[MACE-MPA-0 (machine-learned potential)] CrRu5 in Cmmm: unit cell volume (Z = 2) = 164.8 Å³
[GGA-PBE] Co4Hf4Ge7 in I4/mmm: unit cell volume (60 atoms) = 907.6 Å³
[PET-OMat-S (machine-learned potential)] Zn4P6N12O in I-43m: unit cell volume = 531.0 Å³, number of formula units Z = 2
[PET-OMat-S (machine-learned potential)] Ba2TaSnO6 in P4/mmm: unit cell volume (10 atoms) = 150.0 Å³, volume per atom = 15.00 Å³